First-principles data

## film of B<sub>13</sub>C<sub>2</sub>(01-15) [R-3m] on MgO(100) [Fm-3m]
r2SCAN+rVV10 results
minimum interfacial distance: 1.49 Å
interface dipole (ID): 2.65 eV

## film of Co(10-11) [P6<sub>3</sub>/mmc] on AlGaN<sub>2</sub>(010) [Pmc2<sub>1</sub>] [wurtzite (10-10)]
r2SCAN+rVV10 results
minimum interfacial distance: 2.09 Å
interface dipole (ID): 0.169 eV

## film of Y<sub>5</sub>Si<sub>3</sub>(10-10) [P6<sub>3</sub>/mcm] on HfO<sub>2</sub>(100) [P4<sub>2</sub>/nmc]
r2SCAN+rVV10 results
minimum interfacial distance: 2.22 Å
interface dipole (ID): 1.01 eV

## film of Bi<sub>2</sub>OS<sub>2</sub>(001) [P4/nmm] on Ge(100) [Fd-3m]
r2SCAN+rVV10 results
minimum interfacial distance: 2.44 Å